Calculated properties

RPBE predicts that Ca4Os6O19(1 1 0) surface [I23, #197] has an E_ads(Cl) from RPBE of -0.56 eV.